{"compound": "Ga2Zn4Ti3", "space_group": "#12", "method": "r2SCAN", "remark": "metallic, and in good metals electrons carry most of the heat", "bulk over shear modulus": 1.41, "longitudinal sound speed [km/s]": 5.97, "transverse sound speed [km/s]": 3.60, "mean sound speed [km/s]": 3.99, "Debye temperature [K]": 481, "minimum lattice thermal conductivity [W/(m K)]": 1.2}
{"compound": "SrMgCuSn2", "space_group": "I-4m2", "method": "r2SCAN", "shear modulus [GPa]": 28.7, "Young's modulus [GPa]": 72.6, "Poisson ratio": 0.26, "density [g/cm³]": 5.49, "hydrostatic bulk modulus [GPa]": 50.9, "universal anisotropy index": 0.05}
{"compound": "AsSeBr", "space_group": "#156", "method": "OFR2", "remark": "doubtful: it includes the strain energy of another functional's geometry", "formation energy [eV/atom]": -0.37}
{"compound": "CuNa2KO2", "space_group": "#107", "method": "r2SCAN", "electron Frohlich coupling": 3.68, "electron polaron binding [meV]": 125, "electron polaron mass [m_e]": 1.9, "hole Frohlich coupling": 8.42, "mean longitudinal polar phonon [meV]": 32}